Calculations on monoclinic HgV2O6 (#12) with HSE06 yield a formation energy per atom of -1.95 eV per atom.
With revPBE+D3, we obtain for hexagonal YAuGe (#186) a formation energy per atom of -0.89 eV per atom.
Calculations on Ti2Fe2Ir2ZnAl (P-4m2) with r²SCAN yield a net spin moment μ_S from a spin-orbit calculation of 1.42 μB per formula unit.
Calculations on tetragonal Nb4VIr5 (#123) with r²SCAN yield an avg. Bader vol. (Nb) of 12.7 Å^3, an avg. Bader vol. (V) of 8.7 Å^3 and an avg. Bader vol. (Ir) of 18.9 Å^3.
Calculations on cubic MgY2Ag (#225) with PET-OMat-S (machine-learned potential) (remark: without LO-TO splitting) yield a highest optical phonon frequency at Γ of 221 cm⁻¹.
With evGW0, we obtain for monoclinic BiNbO4 (#15) a theoretical energy gap of 4.08 eV. Measurements on BiNbO4 (phase not stated) find a band gap of 3.5 eV.
Calculations on monoclinic CrTiVS4 (#8) with r2SCAN shifted to the HSE06 gap yield a refractive index n_b at 589 nm of 2.09, an index of refraction at 589 nm for light polarized 20° from the c-axis of 3.53 and a refractive index at 589 nm for light polarized at 47° to a of 4.70.
With r2SCAN+U, we obtain for monoclinic GdNiO2 (#12) a largest atomic magnetic moment of 6.85 μ_B, a μ_0M_s of 0.00 T and an energy gain of the FM state over the most stable alternative spin configuration of -7 meV per magnetic atom.
Calculations on monoclinic SrMg11Al (#12) with r²SCAN yield a 11 component of the elastic stiffness tensor in Voigt notation of 72.7 GPa, a 12 component of the elastic stiffness tensor in Voigt notation of 19.2 GPa, a 13 component of the elastic stiffness tensor in Voigt notation of 20.9 GPa, a 22 component of the elastic stiffness tensor in Voigt notation of 72.0 GPa, a 23 component of the elastic stiffness tensor in Voigt notation of 25.1 GPa and a 33 component of the elastic stiffness tensor in Voigt notation of 68.4 GPa.
With r²SCAN, we obtain for orthorhombic Yb(SeO3)Cl (#62) (at a temperature of 300 K) an a-axis phonon thermal conductivity κ_ph of 0.95 W/m-K, a lattice thermal conductivity along the b axis of 2.6 W/m-K and a κ_lat (c axis) of 1.7 W/m-K.
Calculations on AgGa3As2Se2 (P-4m2) (+2.4% biaxial strain in the (110) plane, other dimensions held) with HSE06 yield a frequency of the lowest Γ-point optical mode (negative values denote imaginary frequencies) of 37.21 cm⁻¹.
Calculations on Y3Sc2AlN6 (C2/m) with HSE06 yield an average volume per atom of 12.5 Å³/atom.
With PBEsol, we obtain for tetragonal Ca2Au5Al2 (#123) (biaxially strained by -1% in the (100) plane) (remark: doubtful) a N(E) within ~0.2 eV of E_F of 0.419 states/eV per atom.
With r²SCAN, we obtain for SrPdSn3 (I4mm) a formation energy per atom of -0.59 eV per atom.
Calculations on CsPbInCl6 (P312) (+1.5% biaxial strain in the (0001) plane, other dimensions held) with MACE-MPA-0 (machine-learned potential) yield a strain energy of 1.867 meV atom⁻¹ and a ⟨σ_∥⟩ (tension positive) of 0.493 GPa.
With r²SCAN, we obtain for tetragonal LaNi4As2(201) (#136) a workfunction of 3.68 eV.
With r2SCAN + spin-orbit coupling, we obtain for holes in the valence band of alpha-Bi2O2(SeO3) a S at carrier concentration 1e+18 cm⁻³ and T = 600 K of 687 μV/K, a S at carrier concentration 1e+19 cm⁻³ and T = 600 K of 488 μV/K, a S at carrier concentration 1e+20 cm⁻³ and T = 600 K of 290 μV/K and a S at carrier concentration 1e+21 cm⁻³ and T = 600 K of 98 μV/K.
Calculations on monoclinic PbZn3TeSSe2 (#8) with PBEsol yield a frequency of the lowest Γ-point optical mode (negative values denote imaginary frequencies) of 52.29 cm⁻¹, an ε_∞ (isotropic average) of 9.432 and a direction-averaged n(0) of 3.071.
Calculations on BaLa2Te3 (P-3m1) with r²SCAN yield a maximum phonon energy of 18 meV.
With r2SCAN shifted to the HSE06 gap, we obtain for La6FeSn2S14 (P3) an ordinary-ray index of refraction at a wavelength of 589 nm of 2.47 and a n_c(589 nm) of 2.45.
With HSE06, we obtain for trigonal Fr2In4O7 (#162) a theoretical minimum direct energy gap of 2.76 eV, a theoretical energy gap including spin-orbit interaction of 2.63 eV and a theoretical smallest direct gap including spin–orbit coupling (SOC) of 2.63 eV.
With r²SCAN, we obtain for rhombohedral KNbMo2Si6N12 (#155) a formation energy per atom of -1.16 eV per atom.
With r²SCAN, we obtain for monoclinic La6Ir2In (#12) a worst-axis ρ_0λ of 33.0 ×10⁻¹⁶ Ω m².
Calculations on tetragonal K3Re2NCl10 (#139) with HSE06 yield a maximum absolute site-projected moment within Re spheres of 0.84 μ_B and a maximum absolute site-projected moment within N spheres of 0.36 μ_B.
Calculations on MnGa2O4 (C2/m) with r2SCAN+U yield a convex hull distance ΔE_hull of 97 meV atom⁻¹ and a mass density of 5.68 g/cm^3.
Calculations on trigonal TlSnVBr6 (#149) with r2SCAN+U+rVV10 yield a convex hull distance ΔE_hull of 66 meV atom⁻¹, a mass density of 4.75 g/cm^3 and an E_form (SOC) of -0.900 eV per atom.
With r2SCAN+rVV10 with HSE06 band edges, we obtain for a Li substitutional on Cd in cubic ordered Cd0.75Zn0.25Se (#215) (under the most favorable growth conditions for the defect) (remark: further charges may be stable) a defect formation energy with E_F halfway between the VBM and CBM of 0.31 eV.
Calculations on monoclinic LiSeSbS (#6) with HSE06 yield a polycrystalline shear modulus in the Voigt-Reuss-Hill approximation of 17.44 GPa, an isotropic Young's modulus in the Voigt–Reuss–Hill (VRH) scheme of 42.31 GPa, a VRH Poisson's ratio of 0.213, a v_L (polycrystal) of 3.365 km s⁻¹, an aggregate shear-wave velocity V_S of 2.032 km s⁻¹ and a Debye characteristic temperature from elastic data of 233.3 K.
With r2SCAN+rVV10 with HSE06 band edges, we obtain for a N substitutional on Se in γ-GaSe (#160) (position 3a, x/a = 0, y/b = 0, z/c = 0.29) a charge-state transition level (0/-1) referenced to the VBM of 0.07 eV and a charge-state transition level (0/-1) under the CBM of 1.77 eV.
Calculations on tetragonal HfZr2As2 (#127) with r²SCAN yield an average Bader charge of Hf of 0.83 e, an average Bader charge of Zr of 1.28 e and an average Bader charge of As of -1.69 e.
Calculations on tetragonal TaRu2Pd (#123) with r²SCAN yield an ε′(633 nm) of 12 and an absorptive part ε_2 of the complex permittivity for 633 nm light of 41.
With r²SCAN, we obtain for PrMoN2 (Pnma) a thermal-conductivity-weighted median phonon mean free path at 300 K from r2SCAN BTE calculations of 28.2 nm and a Γ_4ph/Γ_total of heat-carrying phonons at 300 K (r2SCAN, BTE) of 5.3 %.